| formula | symmetry | theory | remark | result |
|---|---|---|---|---|
| MnFe | P-3m1, #164 | MEAM (force field) | - | unit-cell volume 71.90 Å³; number of atoms in the cell 6 |
| LuHf2In5 | Cmmm, #65 | DFT-PBEsol | - | unit-cell volume (Z = 2) 350.3 Å³ |
| alpha-iron tetraphosphide | - | r2SCAN+D3 | - | unit-cell volume (Z = 6) 424.5 Å³ |
| LiCdP | Pnma, #62 | DFT-r2SCAN | - | unit-cell volume (12 atoms) 229.8 Å³; volume per atom 19.15 Å³ |
| SrCu2SiS4 | I-42m, #121 | DFT-PBEsol | - | unit-cell volume (Z = 2) 307.0 Å³ |
| CsTaF6 (caesium hexafluorotantalate) | R-3, #148 | DFT-HSE06 | doubtful: it relaxed to a cell whose proportions differ from the given one's by over 8% | unit-cell volume (hexagonal axes, 24 atoms) 706.0 Å³; volume per atom 29.42 Å³ |
| Mg3RuW4O16 | P-1 | r2SCAN+U | - | unit-cell volume (48 atoms) 525.6 Å³ |
| BaLa2Te4 | P2/m, #10 | r2SCAN+rVV10 | - | unit-cell volume (7 atoms) 299.0 Å³ |